Computed values

InB<sub>3</sub>O<sub>6</sub> (C2)
functional: r2SCAN
bulk over shear modulus: 4.28
longitudinal sound speed: 6.03 km/s
transverse sound speed: 2.54 km/s
mean sound speed: 2.88 km/s
Debye temperature: 374 K
minimum lattice thermal conductivity: 1.2 W/(m K)

YVO3 (C2/c)
functional: r2SCAN+U
bulk over shear modulus: 2.60
longitudinal sound speed: 7.12 km/s
transverse sound speed: 3.59 km/s
mean sound speed: 4.02 km/s
Debye temperature: 532 K
minimum lattice thermal conductivity: 1.6 W/(m K)

GaSiP<sub>3</sub> (Pnma)
functional: r2SCAN
bulk over shear modulus: 1.43
longitudinal sound speed: 6.68 km/s
transverse sound speed: 4.02 km/s
mean sound speed: 4.44 km/s
Debye temperature: 502 K
minimum lattice thermal conductivity: 1.2 W/(m K)

Pd6Sb2P (P-62m)
functional: r2SCAN
remark: metallic, and in good metals electrons carry most of the heat
bulk over shear modulus: 10.1
longitudinal sound speed: 3.92 km/s
transverse sound speed: 1.16 km/s
mean sound speed: 1.32 km/s
Debye temperature: 154 K
minimum lattice thermal conductivity: 0.53 W/(m K)

ZrFe<sub>6</sub>P<sub>4</sub> (P-6m2)
functional: r2SCAN
remark: metallic, and in good metals electrons carry most of the heat
bulk over shear modulus: 1.34
longitudinal sound speed: 6.60 km/s
transverse sound speed: 4.04 km/s
mean sound speed: 4.46 km/s
Debye temperature: 581 K
minimum lattice thermal conductivity: 1.6 W/(m K)

MgMn4O8 (R-3m)
functional: r2SCAN+U
bulk over shear modulus: 1.54
longitudinal sound speed: 6.83 km/s
transverse sound speed: 4.03 km/s
mean sound speed: 4.47 km/s
Debye temperature: 594 K
minimum lattice thermal conductivity: 1.7 W/(m K)

Ca3La2Mg4 (P-3m1)
functional: r2SCAN
remark: metallic, and in good metals electrons carry most of the heat
bulk over shear modulus: 1.86
longitudinal sound speed: 4.15 km/s
transverse sound speed: 2.32 km/s
mean sound speed: 2.59 km/s
Debye temperature: 240 K
minimum lattice thermal conductivity: 0.48 W/(m K)

Ca2Pd2Au3 (C2/m)
functional: r2SCAN
remark: metallic, and in good metals electrons carry most of the heat
bulk over shear modulus: 3.29
longitudinal sound speed: 3.51 km/s
transverse sound speed: 1.63 km/s
mean sound speed: 1.84 km/s
Debye temperature: 201 K
minimum lattice thermal conductivity: 0.51 W/(m K)

Sc<sub>4</sub>As<sub>3</sub>Te (P6<sub>3</sub>/mmc)
functional: r2SCAN
remark: metallic, and in good metals electrons carry most of the heat
bulk over shear modulus: 1.49
longitudinal sound speed: 5.63 km/s
transverse sound speed: 3.35 km/s
mean sound speed: 3.71 km/s
Debye temperature: 396 K
minimum lattice thermal conductivity: 0.88 W/(m K)

Pd<sub>2</sub>Pt<sub>2</sub>Cu<sub>5</sub> (P-1)
functional: r2SCAN
remark: metallic, and in good metals electrons carry most of the heat
bulk over shear modulus: 3.50
longitudinal sound speed: 4.51 km/s
transverse sound speed: 2.05 km/s
mean sound speed: 2.31 km/s
Debye temperature: 291 K
minimum lattice thermal conductivity: 0.86 W/(m K)

ZrCu<sub>2</sub>Cd (Fm-3m)
functional: r2SCAN
remark: metallic, and in good metals electrons carry most of the heat
bulk over shear modulus: 2.20
longitudinal sound speed: 4.88 km/s
transverse sound speed: 2.60 km/s
mean sound speed: 2.90 km/s
Debye temperature: 343 K
minimum lattice thermal conductivity: 0.88 W/(m K)

C<sub>11</sub>H<sub>14</sub>N<sub>2</sub>O<sub>4</sub> (P2<sub>1</sub>)
functional: r2SCAN+rVV10
bulk over shear modulus: 2.29
longitudinal sound speed: 3.93 km/s
transverse sound speed: 2.06 km/s
mean sound speed: 2.31 km/s
Debye temperature: 336 K
minimum lattice thermal conductivity: 1.1 W/(m K)

Lu<sub>2</sub>Te<sub>4</sub>O<sub>11</sub> (C2/c)
functional: r2SCAN
bulk over shear modulus: 1.51
longitudinal sound speed: 4.16 km/s
transverse sound speed: 2.47 km/s
mean sound speed: 2.73 km/s
Debye temperature: 337 K
minimum lattice thermal conductivity: 0.87 W/(m K)

CuFeCr<sub>4</sub>Se<sub>4</sub>S<sub>4</sub> (F-43m)
functional: r2SCAN
bulk over shear modulus: 2.11
longitudinal sound speed: 5.28 km/s
transverse sound speed: 2.85 km/s
mean sound speed: 3.18 km/s
Debye temperature: 355 K
minimum lattice thermal conductivity: 0.86 W/(m K)

Sc2RhGa2 (C2/m)
functional: r2SCAN
remark: metallic, and in good metals electrons carry most of the heat
bulk over shear modulus: 3.28
longitudinal sound speed: 4.90 km/s
transverse sound speed: 2.28 km/s
mean sound speed: 2.57 km/s
Debye temperature: 290 K
minimum lattice thermal conductivity: 0.76 W/(m K)

CaLaAuGe (F-43m)
functional: r2SCAN
remark: metallic, and in good metals electrons carry most of the heat
bulk over shear modulus: 2.19
longitudinal sound speed: 3.70 km/s
transverse sound speed: 1.97 km/s
mean sound speed: 2.20 km/s
Debye temperature: 223 K
minimum lattice thermal conductivity: 0.49 W/(m K)

Ag4InF7 (P-1)
functional: r2SCAN
bulk over shear modulus: 3.47
longitudinal sound speed: 3.11 km/s
transverse sound speed: 1.42 km/s
mean sound speed: 1.60 km/s
Debye temperature: 196 K
minimum lattice thermal conductivity: 0.56 W/(m K)

Sc4GeAsTe2 (P2/m)
functional: r2SCAN
remark: metallic, and in good metals electrons carry most of the heat
bulk over shear modulus: 1.52
longitudinal sound speed: 5.22 km/s
transverse sound speed: 3.09 km/s
mean sound speed: 3.42 km/s
Debye temperature: 358 K
minimum lattice thermal conductivity: 0.78 W/(m K)

Sr<sub>7</sub>ZrSi<sub>6</sub>O<sub>21</sub> (R-3)
functional: r2SCAN
bulk over shear modulus: 2.06
longitudinal sound speed: 6.09 km/s
transverse sound speed: 3.31 km/s
mean sound speed: 3.69 km/s
Debye temperature: 450 K
minimum lattice thermal conductivity: 1.2 W/(m K)

Ta3NbCr8 (P3m1)
functional: r2SCAN
remark: metallic, and in good metals electrons carry most of the heat
bulk over shear modulus: 3.02
longitudinal sound speed: 5.89 km/s
transverse sound speed: 2.82 km/s
mean sound speed: 3.17 km/s
Debye temperature: 395 K
minimum lattice thermal conductivity: 1.1 W/(m K)

NbFe<sub>2</sub>B (Cmcm)
functional: r2SCAN
remark: metallic, and in good metals electrons carry most of the heat
bulk over shear modulus: 1.51
longitudinal sound speed: 7.08 km/s
transverse sound speed: 4.20 km/s
mean sound speed: 4.66 km/s
Debye temperature: 619 K
minimum lattice thermal conductivity: 1.7 W/(m K)

Ti<sub>5</sub>Ir (Cmmm)
functional: r2SCAN
remark: metallic, and in good metals electrons carry most of the heat
bulk over shear modulus: 2.64
longitudinal sound speed: 5.29 km/s
transverse sound speed: 2.66 km/s
mean sound speed: 2.98 km/s
Debye temperature: 350 K
minimum lattice thermal conductivity: 0.92 W/(m K)

NiRhNbO<sub>6</sub> (P4<sub>2</sub>nm)
functional: r2SCAN+U
bulk over shear modulus: 2.27
longitudinal sound speed: 7.22 km/s
transverse sound speed: 3.81 km/s
mean sound speed: 4.25 km/s
Debye temperature: 573 K
minimum lattice thermal conductivity: 1.7 W/(m K)

La<sub>2</sub>Ru<sub>2</sub>Ga<sub>2</sub>B (C2/m)
functional: r2SCAN
remark: metallic, and in good metals electrons carry most of the heat
bulk over shear modulus: 2.96
longitudinal sound speed: 3.88 km/s
transverse sound speed: 1.87 km/s
mean sound speed: 2.10 km/s
Debye temperature: 231 K
minimum lattice thermal conductivity: 0.58 W/(m K)